Crystal	Symmetry	Case	Theory	Remark	Result
Ag2 C1 O3	P21/m	F substituting for O (F(O)), site 4f at 0.29 0.63 0.41	r2SCAN with HSE06 band edges	further charges may be stable	charge-state transition level (-1/+1) referenced to the VBM 1.67 eV; charge-state transition level (-1/+1) under the CBM 0.21 eV
S3 Sb2	C2/m	Sb vacancy defect (v(Sb)), site 4i at 0.13 0 0.49	r2SCAN+rVV10 with HSE06 band edges	-	charge-state transition level (-3/+1) referenced to the VBM 0.73 eV; charge-state transition level (-3/+1) under the CBM 0.88 eV
B1 MgO	-	O vacancy defect neighboring B substituting for Mg (v(O)–B(Mg))	r2SCAN	B_Mg–v_O can rearrange into a lower defect	charge-state transition level (+2/+3) referenced to the VBM 1.92 eV; charge-state transition level (+1/+2) referenced to the VBM 2.96 eV; charge-state transition level (0/+1) referenced to the VBM 4.42 eV; charge-state transition level (-1/0) referenced to the VBM 4.88 eV
wurtzite AlN	-	Li substituting for Al neighboring B substituting for Al (Li(Al)–B(Al))	r2SCAN	the host may rearrange around B_Al–Li_Al(+1)	charge-state transition level (0/+1) referenced to the VBM 0.14 eV
Cl1 Dy1 Mo1 O4	C2/m	Mn substituting for Mo (Mn(Mo))	HSE06	further charges may be stable; 4f levels left out	charge-state transition level (-3/-2) referenced to the VBM 3.53 eV; charge-state transition level (-3/-2) under the CBM 0.27 eV
akimotoite (MgSiO3)	R-3	Si-on-Mg antisite (Si(Mg))	r2SCAN with HSE06 band edges	-	charge-state transition level (-2/-1) referenced to the VBM 7.84 eV; charge-state transition level (-2/-1) under the CBM 0.29 eV
HfSiO4	I41/amd	vacancy of Hf next to a vacancy of O	PBE0	v_Hf–v_O(-4) may not be converged	charge-state transition level (-4/-3) referenced to the VBM 5.20 eV
Hf1 O4 Zr1	Pc	La substituting for Zr neighboring C substituting for O (La(Zr)–C(O)), an ordered alloy	HSE06	-	charge-state transition level (0/+1) referenced to the VBM 3.20 eV; charge-state transition level (0/+1) under the CBM 2.39 eV; charge-state transition level (-1/0) referenced to the VBM 3.25 eV; charge-state transition level (-1/0) under the CBM 2.33 eV; charge-state transition level (-3/-1) referenced to the VBM 3.74 eV; charge-state transition level (-3/-1) under the CBM 1.84 eV